formula & symmetry & method & remark & Young's modulus (Hill average) [GPa] \\
\hline
Cr$_{2}$Ga & I4/mmm, tetragonal & GGA-PBEsol & doubtful: the cells may be in different spin or electronic states, so their differences needn't come from the stated change & 272.0 \\